Computed values

tetragonal Fe2YP2 (space group #139) by r2SCAN meta-GGA → permittivity at 633 nm (ε1) 0.99, permittivity at 633 nm (ε2) 17
tetragonal CdKAs (space group #129) by DFT (PBEsol) → volume 26.8 Å³/atom
RbKAgRhH6 (space group P3m1) by r2SCAN meta-GGA (remark: without LO-TO splitting) → top optical phonon 1835 cm-1
orthorhombic Cu5Se3 (space group #59) by HSE06+D3 → volume 16.3 Å³/atom